Task: estimate the PBEsol+DMFT result for Al<sub>2</sub>B<sub>2</sub>CoMn<sub>2</sub> [Cmmm].
Answer: γ 23.982 mJ/(mol K²)

Q: What does PBEsol+DMFT give for N<sub>3</sub>TaV<sub>2</sub> [P4/mmm] (cell parameters taken from TaNb<sub>2</sub>N<sub>3</sub>)?
A: The γ is 24.426 mJ/(mol K²).

Task: estimate the PBEsol+DMFT result for the Ag<sub>2</sub>Al<sub>2</sub>Co (110) surface [I4mm] (thickness t = 14.6 Å).
Answer: γ 16.850 mJ/(mol K²)

Q: What does PBEsol+DMFT give for a (0001) film of TiCo3 (about 8 Å thick, with Ta for the outermost Ti)?
A: The γ is 31.872 mJ/(mol K²).

Q: What does PBEsol+DMFT give for BaRu<sub>2</sub>Sn<sub>2</sub> [I4/mmm]?
A: The γ is 4.205 mJ/(mol K²).

Task: estimate the PBEsol+DMFT result for La2Ni2Al [Immm].
Answer: γ 10.985 mJ/(mol K²)

Q: What does PBEsol+DMFT give for the (001) surface of PdNi2P [Cmcm] (6.5 Å film)?
A: The γ is 5.108 mJ/(mol K²).

Q: What does PBEsol+DMFT give for CuI<sub>6</sub>Sr<sub>2</sub> [C2/m]?
A: The γ is 14.769 mJ/(mol K²).